[DFT (r2SCAN)] Ho6OsO12 (space group R-3): Os-site m_spin magnitude (incl. SOC, excl. 4f moments) = 0.86 μ_B, total m_s (with SOC, excl. 4f) = 0.08 μB per formula unit
[r2SCAN+U] Ho2Cu(SO4)2(TeO3)2 (space group No. 2): Cu-site m_spin magnitude (incl. SOC, excl. 4f moments) = 0.75 μ_B